Within r²SCAN+SOC, holes in La2Bi4O9 (space group C2) is found to have a Seebeck coefficient at 600 K (doping 1e+18 per cm³) of 696 μV/K, a Seebeck coefficient at 600 K (doping 1e+19 per cm³) of 497 μV/K, a Seebeck coefficient at 600 K (doping 1e+20 per cm³) of 299 μV/K and a Seebeck coefficient at 600 K (doping 1e+21 per cm³) of 94 μV/K.
Within r²SCAN+SOC, p-type carriers in orthorhombic SrYAl3O7 (space group Cmm2) (remark: The holes are so heavy that they may hop rather than move in bands, which the calculation assumes) is found to have a Seebeck coefficient at 600 K (doping 1e+18 per cm³) of 782 μV/K, a Seebeck coefficient at 600 K (doping 1e+19 per cm³) of 584 μV/K, a Seebeck coefficient at 600 K (doping 1e+20 per cm³) of 386 μV/K and a Seebeck coefficient at 600 K (doping 1e+21 per cm³) of 194 μV/K.
Within r²SCAN+SOC, n-type carriers in monoclinic TiAs2O7 (space group C2/c) is found to have a Seebeck coefficient at 600 K (doping 1e+18 per cm³) of -735 μV/K, a Seebeck coefficient at 600 K (doping 1e+19 per cm³) of -537 μV/K, a Seebeck coefficient at 600 K (doping 1e+20 per cm³) of -342 μV/K and a Seebeck coefficient at 600 K (doping 1e+21 per cm³) of -164 μV/K.
Within HSE06+SOC, n-type carriers in orthorhombic BaCaSi (space group Pnma) is found to have a Seebeck coefficient at 600 K (doping 1e+18 per cm³) of -458 μV/K, a Seebeck coefficient at 600 K (doping 1e+19 per cm³) of -270 μV/K, a Seebeck coefficient at 600 K (doping 1e+20 per cm³) of -115 μV/K and a Seebeck coefficient at 600 K (doping 1e+21 per cm³) of -57 μV/K.
Within r²SCAN+SOC, n-type carriers in monoclinic BiTeSe3 (space group P21/m) (remark: The undoped crystal's own electrons and holes change the coefficient by 10 μV/K or more up to 10²¹ per cm³ at 300 K, up to 10²¹ at 600 K and up to 10²¹ at 900 K, and the second set's often at heavier doping and lower temperature too. Those values hang on the overlap, and on giving electrons and holes the same relaxation time. r2SCAN can close a real gap. HSE06 gives these bands no gap) is found to have a Seebeck coefficient at 600 K (doping 1e+18 per cm³) of -2 μV/K, a Seebeck coefficient at 600 K (doping 1e+19 per cm³) of -2 μV/K, a Seebeck coefficient at 600 K (doping 1e+20 per cm³) of -2 μV/K and a Seebeck coefficient at 600 K (doping 1e+21 per cm³) of -5 μV/K.
N-type carriers in tetragonal Y2MgGe2 (space group P4/mbm) was studied in HSE06+SOC, where its Seebeck coefficient at 600 K (doping 1e+18 per cm³) equals 3 μV/K, its Seebeck coefficient at 600 K (doping 1e+19 per cm³) equals 3 μV/K, its Seebeck coefficient at 600 K (doping 1e+20 per cm³) equals 3 μV/K and its Seebeck coefficient at 600 K (doping 1e+21 per cm³) equals 5 μV/K.
P-type carriers in orthorhombic PbAlO(BO3) (space group Pnma) was studied in r²SCAN+SOC, where its Seebeck coefficient at 600 K (doping 1e+18 per cm³) equals 625 μV/K, its Seebeck coefficient at 600 K (doping 1e+19 per cm³) equals 427 μV/K, its Seebeck coefficient at 600 K (doping 1e+20 per cm³) equals 234 μV/K and its Seebeck coefficient at 600 K (doping 1e+21 per cm³) equals 80 μV/K.
Within r²SCAN+SOC, electrons in CaCuScTe3 (space group P21/m) (remark: The undoped crystal's own electrons and holes change the coefficient by 10 μV/K or more up to 10¹⁸ per cm³ at 300 K, up to 10¹⁹ at 600 K and up to 10²⁰ at 900 K, and the second set's often at heavier doping and lower temperature too. Those values hang on the gap, and on giving electrons and holes the same relaxation time. r2SCAN usually makes a gap too narrow. HSE06 gives these bands a gap of 0.70 eV) is found to have a Seebeck coefficient at 600 K (doping 1e+18 per cm³) of -55 μV/K, a Seebeck coefficient at 600 K (doping 1e+19 per cm³) of -256 μV/K, a Seebeck coefficient at 600 K (doping 1e+20 per cm³) of -149 μV/K and a Seebeck coefficient at 600 K (doping 1e+21 per cm³) of -43 μV/K.
P-type carriers in orthorhombic CaTaO2N (space group Pmc21) was studied in HSE06+SOC, where its Seebeck coefficient at 600 K (doping 1e+18 per cm³) equals 708 μV/K, its Seebeck coefficient at 600 K (doping 1e+19 per cm³) equals 509 μV/K, its Seebeck coefficient at 600 K (doping 1e+20 per cm³) equals 310 μV/K and its Seebeck coefficient at 600 K (doping 1e+21 per cm³) equals 109 μV/K.
Within r²SCAN+SOC, holes in α-Na2PtO3 (space group C2/c) is found to have a Seebeck coefficient at 600 K (doping 1e+18 per cm³) of 801 μV/K, a Seebeck coefficient at 600 K (doping 1e+19 per cm³) of 602 μV/K, a Seebeck coefficient at 600 K (doping 1e+20 per cm³) of 404 μV/K and a Seebeck coefficient at 600 K (doping 1e+21 per cm³) of 206 μV/K.
Within HSE06+SOC, holes in MgZn(SO4)2 (space group P21/c) is found to have a Seebeck coefficient at 600 K (doping 1e+18 per cm³) of 815 μV/K, a Seebeck coefficient at 600 K (doping 1e+19 per cm³) of 617 μV/K, a Seebeck coefficient at 600 K (doping 1e+20 per cm³) of 419 μV/K and a Seebeck coefficient at 600 K (doping 1e+21 per cm³) of 222 μV/K.
Electrons in Sb2Se3 (space group C2/m) was studied in r²SCAN+SOC (remark: The undoped crystal's own electrons and holes change the coefficient by 10 μV/K or more up to 10¹⁸ per cm³ at 600 K and up to 10¹⁹ at 900 K, and the second set's often at heavier doping and lower temperature too. Those values hang on the gap, and on giving electrons and holes the same relaxation time. r2SCAN usually makes a gap too narrow. HSE06 gives these bands a gap of 0.75 eV), where its Seebeck coefficient at 600 K (doping 1e+18 per cm³) equals -512 μV/K, its Seebeck coefficient at 600 K (doping 1e+19 per cm³) equals -358 μV/K, its Seebeck coefficient at 600 K (doping 1e+20 per cm³) equals -187 μV/K and its Seebeck coefficient at 600 K (doping 1e+21 per cm³) equals -46 μV/K.
Within r²SCAN+SOC, n-type carriers in trigonal CaMg2As2 (space group P-3m1) is found to have a Seebeck coefficient at 600 K (doping 1e+18 per cm³) of -640 μV/K, a Seebeck coefficient at 600 K (doping 1e+19 per cm³) of -442 μV/K, a Seebeck coefficient at 600 K (doping 1e+20 per cm³) of -247 μV/K and a Seebeck coefficient at 600 K (doping 1e+21 per cm³) of -80 μV/K.
P-type carriers in monoclinic BaSe2O5 (space group P21/c) was studied in r²SCAN+SOC (remark: The holes are so heavy that they may hop rather than move in bands, which the calculation assumes), where its Seebeck coefficient at 600 K (doping 1e+18 per cm³) equals 789 μV/K, its Seebeck coefficient at 600 K (doping 1e+19 per cm³) equals 591 μV/K, its Seebeck coefficient at 600 K (doping 1e+20 per cm³) equals 392 μV/K and its Seebeck coefficient at 600 K (doping 1e+21 per cm³) equals 195 μV/K.
Holes in MgCd4S5 (space group R3m) was studied in HSE06+SOC, where its Seebeck coefficient at 600 K (doping 1e+18 per cm³) equals 646 μV/K, its Seebeck coefficient at 600 K (doping 1e+19 per cm³) equals 448 μV/K, its Seebeck coefficient at 600 K (doping 1e+20 per cm³) equals 256 μV/K and its Seebeck coefficient at 600 K (doping 1e+21 per cm³) equals 110 μV/K.
Within HSE06+SOC, p-type carriers in orthorhombic La3SbN2 (space group Pmmn) is found to have a Seebeck coefficient at 600 K (doping 1e+18 per cm³) of 90 μV/K, a Seebeck coefficient at 600 K (doping 1e+19 per cm³) of 279 μV/K and a Seebeck coefficient at 600 K (doping 1e+20 per cm³) of 134 μV/K.
Within r²SCAN+SOC, n-type carriers in cubic perovskite PrAlO3 is found to have a Seebeck coefficient at 600 K (doping 1e+18 per cm³) of -530 μV/K, a Seebeck coefficient at 600 K (doping 1e+19 per cm³) of -334 μV/K, a Seebeck coefficient at 600 K (doping 1e+20 per cm³) of -152 μV/K and a Seebeck coefficient at 600 K (doping 1e+21 per cm³) of -43 μV/K.
N-type carriers in monoclinic BaSb2B4O12 (space group C2/c) was studied in HSE06+SOC, where its Seebeck coefficient at 600 K (doping 1e+18 per cm³) equals -536 μV/K, its Seebeck coefficient at 600 K (doping 1e+19 per cm³) equals -340 μV/K, its Seebeck coefficient at 600 K (doping 1e+20 per cm³) equals -160 μV/K and its Seebeck coefficient at 600 K (doping 1e+21 per cm³) equals -32 μV/K.
P-type carriers in rhombohedral P2TeSe6 (space group R3) was studied in r²SCAN+SOC (remark: The undoped crystal's own electrons and holes change the coefficient by 10 μV/K or more up to 10¹⁸ per cm³ at 900 K, and the second set's often at heavier doping and lower temperature too. Those values hang on the gap, and on giving electrons and holes the same relaxation time. r2SCAN usually makes a gap too narrow. HSE06 gives these bands a gap of 1.58 eV), where its Seebeck coefficient at 600 K (doping 1e+18 per cm³) equals 734 μV/K, its Seebeck coefficient at 600 K (doping 1e+19 per cm³) equals 535 μV/K, its Seebeck coefficient at 600 K (doping 1e+20 per cm³) equals 338 μV/K and its Seebeck coefficient at 600 K (doping 1e+21 per cm³) equals 146 μV/K.
Holes in TeSe4 (space group Cc) was studied in HSE06+SOC, where its Seebeck coefficient at 600 K (doping 1e+18 per cm³) equals 619 μV/K, its Seebeck coefficient at 600 K (doping 1e+19 per cm³) equals 420 μV/K, its Seebeck coefficient at 600 K (doping 1e+20 per cm³) equals 223 μV/K and its Seebeck coefficient at 600 K (doping 1e+21 per cm³) equals 52 μV/K.
Within r²SCAN+SOC, n-type carriers in tetragonal ordered Mg0.5Cd0.5GeP2 (space group I-4) is found to have a Seebeck coefficient at 600 K (doping 1e+18 per cm³) of -652 μV/K, a Seebeck coefficient at 600 K (doping 1e+19 per cm³) of -455 μV/K, a Seebeck coefficient at 600 K (doping 1e+20 per cm³) of -264 μV/K and a Seebeck coefficient at 600 K (doping 1e+21 per cm³) of -112 μV/K.
Within r²SCAN+SOC, n-type carriers in tetragonal HfZr2Pd4Sb4 (space group I-42m) (remark: The undoped crystal's own electrons and holes change the coefficient by 10 μV/K or more up to 10¹⁸ per cm³ at 600 K and up to 10¹⁹ at 900 K, and the second set's often at heavier doping and lower temperature too. Those values hang on the gap, and on giving electrons and holes the same relaxation time. HSE06 gives these bands a gap of 0.77 eV) is found to have a Seebeck coefficient at 600 K (doping 1e+18 per cm³) of -570 μV/K, a Seebeck coefficient at 600 K (doping 1e+19 per cm³) of -399 μV/K, a Seebeck coefficient at 600 K (doping 1e+20 per cm³) of -238 μV/K and a Seebeck coefficient at 600 K (doping 1e+21 per cm³) of -103 μV/K.
P-type carriers in cubic GeTe was studied in HSE06+SOC, where its Seebeck coefficient at 600 K (doping 1e+18 per cm³) equals 276 μV/K, its Seebeck coefficient at 600 K (doping 1e+19 per cm³) equals 338 μV/K, its Seebeck coefficient at 600 K (doping 1e+20 per cm³) equals 201 μV/K and its Seebeck coefficient at 600 K (doping 1e+21 per cm³) equals 80 μV/K.
Within HSE06+SOC, p-type carriers in orthorhombic ZnBeTe2 (space group Pmn21) is found to have a Seebeck coefficient at 600 K (doping 1e+18 per cm³) of 529 μV/K, a Seebeck coefficient at 600 K (doping 1e+19 per cm³) of 335 μV/K, a Seebeck coefficient at 600 K (doping 1e+20 per cm³) of 166 μV/K and a Seebeck coefficient at 600 K (doping 1e+21 per cm³) of 50 μV/K.